Calculated properties

LaSb₃Te₆ (P2₁/m), Te_{Sb}, 2e site (0.95, 0.25, 0.69) by HSE06 (remark: further charges may be stable) → transition level above valence band (+1/-1) 0.45 eV, transition level below conduction band (+1/-1) 0.38 eV
Ca₂MgO₂Br₂ (I4/mmm) by HSE06 → computed band gap 5.53 eV
PbMg₂O₄ (Imma) by HSE06 → computed band gap 1.69 eV
BaCuInF₇ (C2/c) by r2SCAN+U → density 5.25 g/cm³, energy above competing phases 10 meV/atom
SnVS₄ (P3̄m1) by HISS → magnetic moment 0.17 μB per atom
P42/nmc Nb4O5(100) on Fm-3m NaCl(100), fit 2 by r2SCAN+rVV10 (remark: this method failed a lab check: work of separation) → work of separation 0.604 J/m²
Th(AsO₄)Cl (C2/m) by r2SCAN → energy above hull 0.0 meV/atom, cohesive energy 5.60 eV/atom, density 5.60 g/cm³, formation energy with spin-orbit coupling -2.537 eV/atom
Fe₄NiIr (P2₁/m) by r2SCAN → electrons per atom (filled shells, Fe 3d) 6.7, band centre from the Fermi level (filled shells, Fe 3d) -2.79 eV, electrons per atom (filled shells, Ni 3d) 8.7, band centre from the Fermi level (filled shells, Ni 3d) -2.50 eV, electrons per atom (filled shells, Ir 5d) 8.1, band centre from the Fermi level (filled shells, Ir 5d) -3.33 eV